Calculated properties

formula  symmetry  system  functional  remark  result
BaPtSnSi$_{2}$  I4mm, #107  -  r²SCAN  -  EFG V$_{zz}$ (Ba) 0.93 ×10²¹ V/m²; asymmetry parameter η of the Ba EFG tensor 0.00; Ba quadrupolar coupling constant C$_{Q}$ (absolute value) 5.30 MHz; highest-frequency Ba NQR line 2.65 MHz; EFG V$_{zz}$ (Sn) -7.11 ×10²¹ V/m²; asymmetry parameter η of the Sn EFG tensor 0.00
Ba$_{2}$Au$_{2}$SbAs  P$\bar{6}$m2, #187  -  r2SCAN+rVV10  -  electronic density of states at the Fermi level N(E$_{F}$) 0.057 per eV per atom
AgBiCdF$_{6}$  P$\bar{6}$, #174  -  r²SCAN  -  EFG V$_{zz}$ (Ag) 8.85 ×10²¹ V/m²; asymmetry parameter η of the Ag EFG tensor 0.00; EFG V$_{zz}$ (Bi) -1.69 ×10²¹ V/m²; asymmetry parameter η of the Bi EFG tensor 0.00; Bi quadrupolar coupling constant C$_{Q}$ (absolute value) 17.2 MHz; highest-frequency Bi NQR line 2.87 MHz
CrVO4  C2/m  -  r2SCAN+U  -  V–O nearest-neighbor distance 1.64 Å; Cr–O nearest-neighbor distance 1.92 Å
Sr$_{5}$CaAl$_{2}$O$_{8}$F$_{2}$  Fmm2, #42  chromium-on-aluminum substitution, at the allowed chemical potentials that minimize its formation energy  r2SCAN with HSE06 band edges  -  defect formation energy ΔH$_{D}$,q (q = -3, E$_{F}$ = E$_{V}$) 17.10 eV
MgWTe$_{3}$O$_{12}$  P2, #3  -  r2SCAN shifted to the HSE06 gap  -  calculated excess of the optical onset over the energy gap 0.37 eV; optical absorption edge at 10 μm⁻¹ (direct transitions only) 3.30 eV; absorption coefficient at 589 nm from direct transitions 0.00 per μm; limiting efficiency of a 0.5-micrometre-thick solar cell based on the direct absorption spectrum 5.9 %
NiAl3O6  P1  double counting: following, bands: r2scan, kelvin: 600  r2SCAN+DMFT at 600 K  -  magnetic-ion share of the DOS at whichever edge of that gap has the smaller share 48 %
Ti$_{2}$TaNbTe$_{2}$  P4mm, #99  -  vdW-DF-cx  doubtful: it includes the strain energy of another functional's geometry  TiNbTe–TiTaTe mixing energy (P4/nmm endmembers as reference) 0.500 meV/atom
PuSn$_{2}$I$_{6}$  C2/m, #12  -  r2SCAN+rVV10  -  cell volume per atom 41 Å3/atom
K$_{2}$LiTa$_{3}$O$_{9}$  Pbam, #55  -  r²SCAN  -  theoretical density 6.78 g/cc; cohesive energy (E$_{coh}$) 6.39 eV per atom
Sc$_{3}$CrO$_{6}$  R$\bar{3}$, #148  absolute temperature 600 K  r2SCAN+U  -  frequency below which phonons contribute 50% of κ$_{L}$ in 100 nm grains 121 1/cm; frequency below which phonons contribute 90% of κ$_{L}$ in 100 nm grains 272 1/cm
Zr$_{5}$CN$_{4}$  I4/m, #87  -  r²SCAN  -  second-order elastic constant C$_{16}$ 29.5 GPa